Calculated properties

Compound & Space group & Functional & Remark & Result \\
\hline
K2TiWO6 & P4/mmm & DFT (r2SCAN) & - & volume of the unit cell 121.4 Å³; number of formula units Z 1; volume per atom 12.14 Å³ \\
Bi$_{2}$Pd & Fm$\bar{3}$m & DFT (LDA) & - & unit-cell volume (Z = 4) 298.9 Å³ \\
FePt$_{2}$ & I4$_{1}$/amd & DFT (r2SCAN) & - & cell volume (24 atoms) 346.6 Å³; volume per atom 14.44 Å³ \\
PbBrI & P3m1 & rev-vdW-DF2 & - & unit cell volume (3 atoms) 116.1 Å³ \\
LiBi & P4/mmm & PET-OMAD-S (machine-learned potential) & - & volume of the conventional unit cell 46.18 Å³; number of formula units Z 1 \\
LiTl$_{2}$BiBr$_{6}$ & P2$_{1}$/c & r²SCAN+rVV10 & - & unit-cell volume (20 atoms) 620.4 Å³ \\
Na$_{2}$ZnSiTe$_{4}$ & I$\bar{4}$ & hybrid DFT (HSE06) & doubtful: it relaxed to a cell whose proportions differ from the given one's by over 8% & unit cell volume 532.0 Å³; number of atoms in the cell 16; volume per atom 33.25 Å³ \\
Y$_{2}$SiCl$_{2}$ & P$\bar{3}$m1 & r²SCAN+rVV10 & - & unit cell volume 130.3 Å³; number of formula units Z 1 \\
ordered Sn$_{0.25}$Si$_{0.75}$ & P3m1 & MACE-MPA-0 (machine-learned potential) & - & unit cell volume 95.82 Å³; number of atoms in the cell 4 \\
Ga$_{4}$N$_{3}$As & P3m1 & hybrid DFT (HSE06) & - & cell volume (Z = 1) 110.2 Å³ \\
B1 carborundum & - & PET-OMAD-S (machine-learned potential) & - & volume of the unit cell (Z = 4) 65.78 Å³; volume per atom 8.223 Å³ \\
HgZnSe$_{2}$ & P3m1 & optB88-vdW & - & volume of the conventional unit cell 105.9 Å³; number of formula units Z 1; volume per atom 26.47 Å³ \\
perovskite SrHfS3 & Pnma & DFT (r2SCAN) & - & volume of the unit cell 465.8 Å³; number of atoms in the cell 20 \\
CuGaCl4 & I-4 & DFT-PBEsol & - & unit cell volume 298.3 Å³; number of formula units Z 2 \\
Cu$_{2}$InAuSn$_{2}$ & P$\bar{4}$m2 & SevenNet-0 (machine-learned potential) & - & unit cell volume (Z = 1) 125.9 Å³ \\
SrLa2O4 & Cmce & hybrid DFT (HSE06) & - & volume of the unit cell 529.5 Å³; number of formula units Z 4; volume per atom 18.91 Å³ \\
Ga$_{3}$Al$_{3}$As$_{2}$Sb$_{4}$ & Cm & PET-OMat-S (machine-learned potential) & - & cell volume V 667.6 Å³; number of atoms in the cell 24 \\
ordered Sr$_{0.5}$Ca$_{0.5}$O & Pnma & DFT (LDA) & - & unit cell volume 239.6 Å³; number of atoms in the cell 16; volume per atom 14.97 Å³ \\
RbMgRu$_{4}$SiAs$_{3}$ & I4/mmm & DFT (r2SCAN) & - & unit cell volume (40 atoms) 785.2 Å³; volume per atom 19.63 Å³ \\
Hf$_{2}$Al$_{2}$C & R$\bar{3}$m & rMS-RPBEl & - & conventional cell volume (hexagonal axes) 266.5 Å³; number of atoms in the cell 15 \\
LiMnF4 & P21/c & hybrid DFT (HSE06) & - & unit cell volume (Z = 2) 133.5 Å³; volume per atom 11.13 Å³ \\
Sr2CuNiCoFeN4 & P-1 & DFT (r2SCAN) & - & unit-cell volume 545.2 Å³; number of formula units Z 4 \\
TaAl2 & I4/mmm & rev-vdW-DF2 & - & volume of the unit cell 100.3 Å³; number of atoms in the cell 6 \\
tetragonal germanium(IV) oxide & - & PBEsol+D3(BJ) & - & conventional cell volume 57.34 Å³; number of atoms in the cell 6 \\